| Crystal | Symmetry | Theory | Minimum vertical band gap from one-shot GW with spin-orbit coupling [eV] | Computed offset of the smallest direct gap above the band gap in G0W0 with SOC [eV] |
|---|---|---|---|---|
| MgAl2SiN4 | Pc | G0W0 from r2SCAN | 6.25 | 0.05 |